Calculated properties

crystal, symmetry, case, method, P-wave modulus (AMSET input) [GPa]
Au₃ScO₆, "P1̄, triclinic", "temperature: 900, bands: hse06, carriers: electrons, doping: 19", strained cells' stresses (r2SCAN), 171
TlIn₃S₃, "Pnnm, orthorhombic", "temperature: 600, bands: hse06, carriers: holes, doping: 19", strained cells' stresses (r2SCAN+rVV10), 64